Computed values

## Ga₂S₃ in R3̄c
SevenNet-0 (machine-learned potential) results
unit cell volume (hexagonal axes): 569.9 Å³
number of atoms in the cell: 30

## InAl₃P₄ in R3m
GFN1-xTB (tight binding) results
volume of the conventional unit cell (hexagonal axes): 545.2 Å³
number of formula units Z: 3
volume per atom: 22.72 Å³

## RbKMg₂F₆ in P4/mmm
DFT-PBEsol results
volume of the conventional unit cell: 129.9 Å³
number of formula units Z: 1

## Ga3AlP2As2 in Pm
PET-OMat-S (machine-learned potential) results
cell volume: 178.0 Å³
number of formula units Z: 1

## Li2LuBe2As3 in R-3m
r2SCAN+rVV10 results
volume of the unit cell (hexagonal axes): 395.0 Å³
number of atoms in the cell: 24

## Li5BrI4 in I4/mmm
DFT-PBEsol results
volume of the conventional unit cell (20 atoms): 493.4 Å³

## GeSi3O8 in C2/m
PET-OMAD-S+D3(BJ) (machine-learned potential) results
unit-cell volume: 195.0 Å³
number of formula units Z: 2
volume per atom: 8.126 Å³

## Ta₃Co₃C in Fd3̄m
DFT (r2SCAN) results
unit cell volume (112 atoms): 1449 Å³

## SrZrP2O8 in C2/m
DFT-PBEsol results
volume of the conventional unit cell: 334.5 Å³
number of formula units Z: 2

## YGaN₂ in I4₁/amd
SevenNet-l3i5 (machine-learned potential) results
unit cell volume (Z = 4): 201.1 Å³
volume per atom: 12.57 Å³

## cubic double perovskite Ba₂UZnO₆
MACE-MPA-0+D3(BJ) (machine-learned potential) results
cell volume: 602.7 Å³
number of atoms in the cell: 40

## InB₃N₄ in Pmm2
rev-vdW-DF2 results
volume of the conventional unit cell (Z = 1): 85.43 Å³
volume per atom: 10.68 Å³

## HfMoNb in P4/nmm
SCAN+rVV10 results
unit-cell volume (6 atoms): 107.6 Å³

## FeB₃ in Pmn2₁
DFT (r2SCAN) results
cell volume V: 118.2 Å³
number of formula units Z: 4

## ordered Hf₀.₅Ti₀.₅O₂ in C2/m
DFT-PBE results
cell volume: 324.3 Å³
number of atoms in the cell: 24

## SiC in P4₁22
DFT (r2SCAN) results
unit cell volume (8 atoms): 88.87 Å³

## EuCuSeF in P4/nmm
DFT (r2SCAN) results
unit cell volume: 141.7 Å³
number of atoms in the cell: 8
volume per atom: 17.71 Å³

## BaMgO₂ in P3₁21
rigid-ion Morse (force field) results
volume of the conventional unit cell: 208.9 Å³
number of atoms in the cell: 12

## cubic perovskite KUO₃
DFT (r2SCAN) results
volume of the conventional unit cell: 79.70 Å³
number of formula units Z: 1

## ScPtSi2 in Pnma
DFT (r2SCAN) results
unit cell volume: 271.5 Å³
number of formula units Z: 4

## CuGa2AsS2 in I-4m2
DFT (r2SCAN) results
cell volume: 239.6 Å³
number of atoms in the cell: 12

## Sr6FeTi3O14 in P4mm
r2SCAN+U results
unit cell volume (24 atoms): 307.9 Å³

## HfCo₂Al₂ in Pbcm
DFT-PBE results
conventional cell volume: 283.4 Å³
number of atoms in the cell: 20

## InGa₂SbAs₂ in C2
DFT-PBEsol results
volume of the unit cell: 318.0 Å³
number of atoms in the cell: 12